{"compound": "Mn2ThU7N16", "space_group": "P4/mmm", "method": "r²SCAN", "ΔH_f [eV atom⁻¹]": -1.48}
{"compound": "CsPaMoO6", "space_group": "Imma", "method": "r²SCAN", "ΔH_f [eV atom⁻¹]": -2.79}
{"compound": "Hf2ZrSe4Te2", "space_group": "Cm", "system": "freestanding sheet, 1 ML", "method": "LDA", "remark": "doubtful: it includes the strain energy of another functional's geometry", "ΔH_f [eV atom⁻¹]": -1.11}
{"compound": "Ta3WMn2", "space_group": "P4/mmm", "method": "PBEsol", "ΔH_f [eV atom⁻¹]": -0.17}
{"compound": "SrGeCl", "space_group": "R-3m", "method": "HSE06", "ΔH_f [eV atom⁻¹]": -1.53}
{"compound": "Li2Hg2TeSe", "space_group": "C2/m", "method": "optPBE-vdW", "ΔH_f [eV atom⁻¹]": -0.58}
{"compound": "RhZnSb", "space_group": "F-43m", "method": "r²SCAN+rVV10", "ΔH_f [eV atom⁻¹]": -0.35}
{"compound": "ZrNbGe", "space_group": "Pnma", "method": "r²SCAN", "ΔH_f [eV atom⁻¹]": -0.76}
{"compound": "NaLiSi12C12", "space_group": "P3m1", "method": "r²SCAN", "ΔH_f [eV atom⁻¹]": -0.23}
{"compound": "AuPN2", "space_group": "I-42d", "method": "BLYP", "ΔH_f [eV atom⁻¹]": 0.27}
{"compound": "NiRh4Pt7", "space_group": "P-3m1", "method": "r²SCAN", "ΔH_f [eV atom⁻¹]": -0.02}
{"compound": "ordered FeAl1.5Ga0.5", "space_group": "C2", "method": "SevenNet-0 (machine-learned potential)", "ΔH_f [eV atom⁻¹]": -0.28}
{"compound": "ZnSn2O3", "space_group": "P4mm", "method": "r²SCAN+D3(BJ)", "ΔH_f [eV atom⁻¹]": -1.33}
{"compound": "CsY(CO3)2", "space_group": "C2/c", "method": "r²SCAN", "ΔH_f [eV atom⁻¹]": -2.30}
{"compound": "Ca2HgCdS4", "space_group": "I-42m", "method": "r²SCAN+rVV10", "ΔH_f [eV atom⁻¹]": -1.28}
{"compound": "Cu2RuO5", "space_group": "C2/m", "method": "r²SCAN+U", "ΔH_f [eV atom⁻¹]": -0.81}
{"compound": "Y2RhAgGa4", "space_group": "Amm2", "method": "r²SCAN", "ΔH_f [eV atom⁻¹]": -0.68}
{"compound": "EuSnI4", "space_group": "C2/m", "method": "r²SCAN+rVV10", "ΔH_f [eV atom⁻¹]": -1.18}
{"compound": "Sc2NiSi2", "space_group": "P4/mbm", "method": "r²SCAN", "ΔH_f [eV atom⁻¹]": -0.82}
{"compound": "La5Ge4", "space_group": "C2/m", "method": "HSE06", "remark": "doubtful: it includes the strain energy of another functional's geometry", "ΔH_f [eV atom⁻¹]": -0.88}
{"compound": "ordered Ag3Ga0.5Al0.5", "space_group": "P4/mmm", "method": "r²SCAN", "ΔH_f [eV atom⁻¹]": 0.00}
{"compound": "Ni2Al", "space_group": "I4/mcm", "method": "vdW-DF-C09", "remark": "doubtful: it includes the strain energy of another functional's geometry", "ΔH_f [eV atom⁻¹]": -0.18}
{"compound": "Ca3Pt3Al", "space_group": "Cmcm", "method": "r²SCAN", "ΔH_f [eV atom⁻¹]": -1.03}
{"compound": "Ca2Au", "space_group": "I4/mmm", "method": "optB88-vdW", "ΔH_f [eV atom⁻¹]": -0.59}
{"compound": "Sr2Sc2Sn2O", "space_group": "I4/mmm", "method": "r²SCAN", "ΔH_f [eV atom⁻¹]": -1.53}
{"compound": "Sc2Ni2Pt", "space_group": "P4/mbm", "method": "r²SCAN", "ΔH_f [eV atom⁻¹]": -0.71}
{"compound": "AgZn14Al", "space_group": "Amm2", "method": "r²SCAN", "ΔH_f [eV atom⁻¹]": 0.02}
{"compound": "YZn2Al2", "space_group": "I4/mmm", "method": "r²SCAN", "ΔH_f [eV atom⁻¹]": -0.47}
{"compound": "C13H10BrNO2", "space_group": "P-1", "method": "r²SCAN+rVV10", "ΔH_f [eV atom⁻¹]": -0.10}
{"compound": "Nb3Bi2N", "space_group": "I4/mmm", "method": "r²SCAN", "ΔH_f [eV atom⁻¹]": -0.39}
{"compound": "In3Ga2AlAs6", "space_group": "P-4m2", "method": "PET-OMat-S (machine-learned potential)", "ΔH_f [eV atom⁻¹]": -0.29}
{"compound": "olivine-type CaYGaO4", "space_group": "Pnma", "method": "r²SCAN", "ΔH_f [eV atom⁻¹]": -3.10}